Calculated properties

Ag2Al2TeS3 (space group C2), Ni on Al's site / HSE06 / transition level above valence band (+1/0) 0.01 eV / transition level below conduction band (+1/0) 2.59 eV / transition level above valence band (0/-1) 0.51 eV / transition level below conduction band (0/-1) 2.09 eV
Zn₂CuSr₂P₃ (space group P6₃/mmc, No. 194) / r2SCAN + spin-orbit coupling (remark: The undoped crystal's own electrons and holes change the coefficient by 10 μV/K or more up to 10¹⁹ per cm³ at 600 K and up to 10²⁰ at 900 K, and the second set's often at heavier doping and lower temperature too. Those values hang on the gap, and on giving electrons and holes the same relaxation time. r2SCAN usually makes a gap too narrow. HSE06 gives these bands a gap of 0.81 eV) / undoped Seebeck coefficient (a, 300 K) 310 μV/K / undoped Seebeck coefficient (a, 600 K) 146 μV/K / undoped Seebeck coefficient (a, 900 K) 81 μV/K
Bi₂IrSc₅ (space group Pnma, No. 62) / r2SCAN / net magnetic moment 0.11 μB/atom
BFCl₂ (space group Cmcm, No. 63), at 1.5 GPa / LDA / calculated smallest direct gap 4.965 eV
Zn₂SrSiAs (space group I4mm, No. 107) / r2SCAN+rVV10 / density of states within about 0.2 eV of the Fermi level 0.363 states/eV per atom
GaHf₄GeC₂ (space group P6̄m2, No. 187) / HSE06 / calculated band gap 0.00 eV
TiK₂P₂ (space group Ibam, No. 72) / r2SCAN+rVV10 / electrons per atom (filled shells, K 3p) 6.0 / band centre from the valence band top (filled shells, K 3p) -14.47 eV / electrons per atom (filled shells, Ti 3d) 2.7 / band centre from the valence band top (filled shells, Ti 3d) -1.93 eV / electrons per atom (filled shells, P 3p) 4.3 / band centre from the valence band top (filled shells, P 3p) -1.83 eV
luzonite-type InGa3P4 (space group P-43m), In on Ga's site, in the growth that favours it most / r2SCAN with HSE06 band edges / formation energy with Fermi level in mid gap 0.05 eV
ZrNi/diamond(110) Schottky contact / r2SCAN with HSE06 band edges (remark: this method failed its lab check) / electron barrier 4.30 eV / hole barrier 0.99 eV
AgPd₂Sb (space group Fm3̄m, No. 225) / GAM / bulk modulus 101 GPa
TiSnS3 (space group P21/m) / r2SCAN+rVV10 / plasma frequency 1.13 eV / rms Fermi velocity 2.22 ×10⁵ m/s / resistivity times mean free path 101 ×10⁻¹⁶ Ω m² / lowest plasma frequency 0.73 eV / highest plasma frequency 1.35 eV / resistivity times mean free path along best axis 76.2 ×10⁻¹⁶ Ω m²
Al₄Zr₂C₅ (space group R3̄m, No. 166) / r2SCAN / bulk modulus 193 GPa
C (carbon) (space group Fd3̄m, No. 227), P–C defect pair (P_C–Cᵢ) / HSE06 (remark: P_C–C_i(+1) is lower with its parts further apart; the host may rearrange around P_C–C_i(-1)) / transition level above valence band (+1/-1) 2.13 eV / transition level below conduction band (+1/-1) 3.17 eV
BiZn2O2(PO4) (space group Pnma) / r2SCAN + spin-orbit coupling / r2SCAN gap with the coupling 3.08 eV
AlGaCu₂S₄ (space group I4̄, No. 82) / r2SCAN+rVV10 / bulk modulus 91 GPa
RuInSr₂O₆ (space group C2/m, No. 12) / r2SCAN / distance to the next valence band of its spin 0.20 eV
PrLa₃K₄S₈ (space group R3̄m, No. 166) / r2SCAN+rVV10 / energy above hull 0.0 meV/atom / density 3.54 g/cm³
C₁₀H₁₉NO₆ (space group P1, No. 1) / r2SCAN+rVV10 / elastic constant (C24) 3.6 GPa / elastic constant (C25) 3.2 GPa / elastic constant (C26) -2.4 GPa / elastic constant (C34) 6.7 GPa / elastic constant (C35) 8.4 GPa / elastic constant (C36) 1.5 GPa
WNaCsBr₆ (space group P3̄1c, No. 163) / r2SCAN+U+rVV10 / magnetisation 0.067 T
PtTeCl₂ (space group P1̄, No. 2) / r2SCAN+rVV10 shifted to the HSE06 gap / refractive index at long wavelengths 2.94 / electronic permittivity 8.63 / refractive index at 589 nm 3.56 / birefringence at long wavelengths 0.443 / birefringence at 589 nm 0.808 / onset of direct absorption at 1 per μm 1.98 eV
Ba7Tl12Zn2S14 (space group P1), far pair / HSE06 / calculated widest gap near the Fermi level 1.592 eV / calculated gap between filled and empty levels 1.592 eV
Al₀.₅Hf₀.₅O₁.₂₇N₀.₃₂/InSb interface / dielectric-dependent PBE0 (remark: a learned potential made the glass; this method failed its lab check) / calculated insulator gap 5.511 eV
Mg₄Rb₂KCsP₄ (space group I4mm, No. 107), +2% biaxial strain in the (100) plane / PBE0 / calculated band gap 2.70 eV
GaMn₅ (space group Cmmm, No. 65) / PBEsol+DMFT / largest lasting moment of a d shell in the paramagnet 2.768 μB / largest instantaneous moment of a d shell 3.117 μB